Computed values

Calculations on A7 phosphorus (space group R-3m) with GGA-PBEsol yield a unit cell volume (hexagonal axes) of 90.61 Å³, a number of atoms in the cell of 6 and a volume per atom of 15.10 Å³.
With r²SCAN+rVV10, we obtain for Rb3Ag2HgBr9 (space group P-3m1) a unit cell volume (Z = 1) of 468.8 Å³.
With GGA-PBEsol, we obtain for magnesium germanium nitride (space group P3m1) a unit cell volume of 47.88 Å³ and a number of formula units Z of 1.
With r²SCAN, we obtain for PdLi4 (space group Immm) a unit cell volume of 161.0 Å³, a number of formula units Z of 2 and a volume per atom of 16.10 Å³.
Calculations on Cs18Ti4O17 (space group P21/c) with r²SCAN yield a unit cell volume (Z = 2) of 2022 Å³.
With r²SCAN, we obtain for LaMnAl3 (space group I-4m2) a unit cell volume (10 atoms) of 210.7 Å³.
Calculations on Rb(HNO3)3(NO3) (space group P63) with r²SCAN+rVV10 yield a unit cell volume of 522.0 Å³ and a number of formula units Z of 2.
With LDA, we obtain for Zr2CO (space group R-3m) a unit cell volume (hexagonal axes) of 145.4 Å³ and a number of atoms in the cell of 12.
With MS1, we obtain for LaPdAuZn (space group R3m) a unit cell volume (hexagonal axes, Z = 3) of 254.0 Å³.
With r²SCAN, we obtain for LiMgAgZn (space group F-43m) a unit cell volume of 258.7 Å³ and a number of atoms in the cell of 16.
With r²SCAN+U+rVV10, we obtain for PbMnCl6 (space group C2/c) a unit cell volume (Z = 4) of 781.1 Å³.
Calculations on KYbBr3 (space group Pm-3m) with GGA-PBEsol yield a unit cell volume of 171.0 Å³ and a number of formula units Z of 1.
Calculations on indium oxyfluoride (space group Fddd) with r²SCAN+rVV10 yield a unit cell volume (Z = 16) of 622.1 Å³ and a volume per atom of 12.96 Å³.
With r²SCAN, we obtain for CaPa2N4 (space group Fd-3m) a unit cell volume of 981.7 Å³, a number of atoms in the cell of 56 and a volume per atom of 17.53 Å³.
Calculations on MgZnSi2O6 (space group R3) with r²SCAN yield a unit cell volume (hexagonal axes) of 266.0 Å³ and a number of formula units Z of 3.
Calculations on MgF2·5H2O (space group C2/c) with r²SCAN+D3 yield a unit cell volume (72 atoms) of 544.3 Å³.
With r²SCAN, we obtain for SnSiO4 (space group Imm2) a unit cell volume of 508.0 Å³ and a number of atoms in the cell of 24.
Calculations on spinel zinc thiochromite with rVV10 yield a unit cell volume (56 atoms) of 1019 Å³.
With r²SCAN+U, we obtain for MgCoCr4O8 (space group I-4m2) a unit cell volume (28 atoms) of 290.6 Å³.
Calculations on LaLuCu2O4 (space group P-3m1) with GGA-PBEsol yield a unit cell volume of 128.8 Å³ and a number of formula units Z of 1.
With r²SCAN, we obtain for Ta4W (space group R-3m) a unit cell volume (hexagonal axes) of 263.2 Å³ and a number of formula units Z of 3.
With GGA-PBEsol, we obtain for Nb3W2Mo2 (space group R-3m) a unit cell volume (hexagonal axes) of 340.6 Å³ and a number of atoms in the cell of 21.
With r²SCAN+rVV10, we obtain for C24H18N6O2 (space group P-1) a unit cell volume (50 atoms) of 451.0 Å³.
Calculations on La5SiTe4 (space group I4/m) with r²SCAN yield a unit cell volume of 673.2 Å³ and a number of atoms in the cell of 20.